r2SCAN+SOC gives positive charge carriers (holes) in PrSF [P4/nmm, tetragonal] a highest power factor normalised by the relaxation time at 300 K with a Seebeck coefficient of magnitude no less than 100 microvolts per K of 9.5 ×10¹⁰ W/(m K² s).

r²SCAN predicts that titanium tungsten nitride (Ti₇WN₈) [Fm-3m, cubic] has a compression modulus of 309 GPa.

r²SCAN predicts that intermetallic Y₂RuAu [P4/mmm, tetragonal] has a mean Bader effective charge QB of Y of 1.60 e, a mean Bader effective charge QB of Ru of -1.76 e and a mean Bader effective charge QB of Au of -1.45 e.

HSE predicts that lanthanum manganese chromium oxide (LaMnCrO₆) [P-31c, trigonal] has a magnitude of the largest Mn magnetic moment within atomic spheres of 2.59 μ_B and a magnitude of the largest Cr magnetic moment within atomic spheres of 1.08 μ_B.

r²SCAN gives intermetallic TiNiPdAu [I-4m2, tetragonal] a compression modulus of 193 GPa.

r²SCAN predicts that a K₂NaCo(CN)₆(001) slab [P2₁/c, monoclinic] (N termination above K and C, from the bulk band edges) has a surface IP of 7.1 eV.

r2SCAN+SOC gives positive charge carriers (holes) in KNaSO₄ [P3m1, trigonal] (remark: The holes are so heavy that they may hop rather than move in bands, which the calculation assumes) a maximum S²σ/τ at 300 K of 18 ×10¹⁰ W/(m K² s), a maximum S²σ/τ at 600 K of 18 ×10¹⁰ W/(m K² s) and a maximum S²σ/τ at 900 K of 17 ×10¹⁰ W/(m K² s).

r²SCAN predicts that Li₈P₂S [Immm, orthorhombic] has an electron effective mass along [001] of 0.36 m0, a conduction-band effective mass along a of 0.41 m0 and an effective electron mass in the b direction of 0.88 m0.

r2SCAN+U+rVV10 and HSE06 gives Tutton salt Tl₂Mn(SO₄)₂·6H₂O a highest polar longitudinal optical phonon frequency of 3508 cm^-1.

r2SCAN with HSE06 band edges gives the point defect Ti_Si in alpha-trisilicon tetranitride [P31c, trigonal] (6c position, (x, y, z) = (0.08, 0.51, 0)) a zero-phonon energy for hole capture at a centre of charge -1 of 4.17 eV, a Franck–Condon shift for hole capture at charge -1 of 0.73 eV, a mean phonon energy ħω for hole capture at q = -1 of 106 meV, a lower bound on the electron–phonon coupling strength (Huang–Rhys S) for hole capture at defect charge -1 of 6.9, a classical hole capture barrier from the configuration coordinate diagram (initial charge -1) of 4.05 eV and a PL peak position for radiative hole capture by the -1 charge state of 3.44 eV.

DFT-LDA gives Hf₃SiO [Cmcm, orthorhombic] (remark: doubtful: it includes the strain energy of another functional's geometry) a formation energy from the elements of -1.7 eV per atom.

r²SCAN gives calcium manganese phosphide (CaMn₂P₂) [I4/mmm, tetragonal] a NN Mn–P separation of 2.40 Å and a NN Ca–P separation of 3.19 Å.